Calculated properties

crystal  space group  system  method  remark  result
SnZr2S2Se4  P3m1, no. 156  +1.2% uniaxial strain along [11-20]  HSE06+D3(BJ)  -  calculated smallest direct gap 1.572 eV; energy relative to the unstrained cell 1.228 meV/atom; uniaxial stress, positive in tension 1.437 GPa
WTaSi2C4  P3m1, no. 156  -  DFT-LDA  doubtful: it includes the strain energy of another functional's geometry  formation energy 0.10 eV per atom
Au2YAs2  P-3m1, no. 164  -  DFT (PBEsol)  -  Drude plasma energy (mean over directions) 4.335 eV; Drude plasma energy (in the basal plane) 3.771 eV; Drude plasma energy (along c) 5.286 eV; resistivity times mean free path, ρλ (mean over directions) 20.40 10⁻¹⁶ Ω m²; resistivity times mean free path, ρλ (in the basal plane) 25.84 10⁻¹⁶ Ω m²; resistivity times mean free path, ρλ (along c) 14.35 10⁻¹⁶ Ω m²
(0001) Al3Zr2C4 surface  P63/mmc, no. 194  top layer AlC, then Al  r2SCAN meta-GGA  -  work function 4.34 eV
Fe2Ni8Sn  C2/m  -  r2SCAN meta-GGA  -  plasma frequency 4.87 eV; rms Fermi velocity 3.81 ×10⁵ m/s; resistivity times mean free path 11.3 ×10⁻¹⁶ Ω m²; lowest plasma frequency 4.53 eV; highest plasma frequency 5.18 eV; resistivity times mean free path along best axis 9.48 ×10⁻¹⁶ Ω m²
MoWS3Te  Cm, no. 8  2D form, 1 layer  HSE06@PBE  doubtful  surface electron affinity 4.17 eV
MoO2F2  Pmc21, no. 26  -  r2SCAN+rVV10  -  hole mass (along b) 1.0 m_e; hole mass (along c) 1.7 m_e
F-43m GaAs(110) on Pm-3m KTaO3(110), fit 3  -  -  r2SCAN+rVV10 with HSE06 band edges  -  valence offset (film less substrate) 3.39 eV; conduction offset (film less substrate) 1.27 eV